DFT results

crystal & system & method & remark & result \\
\hline
Al2O3 & Sc migration by the vacancy mechanism, θ-phase, on Al's site, paired with a vacancy of Al, charge -3 & DFT-r2SCAN & this method missed its lab check & migration energy E$_{m}$ parallel to [0 1 0] 2.57 eV \\
AlAs & C migration by the interstitial mechanism, zinc-blende, charge 0, unpaired electrons: 2 & CCSD(T) embedded in RPA+ & The search reached its limit of time before it had tried every likely hop, so a lower path is likelier than usual; If the spin changes on the way, to 0 unpaired electrons, the barrier in r2SCAN could be as low as 0.93 eV; If the spin changes on the way, to 0 unpaired electrons, the barrier in HSE06 could be as low as 0.80 eV & 3D migration barrier 1.48 eV \\
ordered crystalline GaInO$_{4}$Zn & diffusion of interstitial sulfur, net charge 0 & DFT-HSE06 & - & E$_{mig}$ along [0 1 0] 0.57 eV \\
ZnO & Ti migration by the interstitial mechanism, wurtzite, charge +4 & RPA+ on HSE06's orbitals & In r2SCAN a form with the displaced host atom further from the guest, or the host further rearranged, lies up to 0.5 eV below the lowest compact form; this method missed its lab check & hopping barrier within the (0 0 1) plane 1.47 eV \\
4H-CSi & diffusion of interstitial helium, net charge 0 & DFT-HSE06 & - & barrier to migration along the (0 0 1) plane 2.14 eV \\
diamond-cubic C & diffusion of interstitial tin, doubly positive & DFT-r2SCAN & r2SCAN's barrier changed by -0.55 eV from the smaller supercell to the larger, so it may not be converged in the cell's size; In r2SCAN a form with the displaced host atom further from the guest, or the host further rearranged, lies up to 0.5 eV below the lowest compact form & 3D migration barrier 4.26 eV \\
NaCl & Na migration by the vacancy mechanism, rock-salt, charge -1 & RPA+ on r²SCAN's orbitals & - & migration barrier for the shortest hop (3.97 Å) 0.67 eV \\
wurtzite GaN & diffusion of interstitial chromium, triply positive, unpaired electrons: 3 & DFT-HSE06 & this method missed its lab check & hopping barrier within the (0 0 1) plane 2.16 eV \\
bulk 2H-MoS$_{2}$ & diffusion of interstitial silicon, doubly positive & RPA+ on r²SCAN's orbitals & this method missed its lab check & hopping barrier within the (0 0 1) plane 1.26 eV \\
α-quartz GeO$_{2}$ & diffusion of interstitial copper, doubly positive, unpaired electrons: 1 & DFT-HSE06 & - & E$_{mig}$ along [0 0 1] 0.15 eV \\
zinc-blende AsB & migration of the Si$_{\mathrm{B}}$–V$_{\mathrm{B}}$ pair, doubly negative & DFT-r2SCAN & this method missed its lab check & 3D migration barrier 3.70 eV \\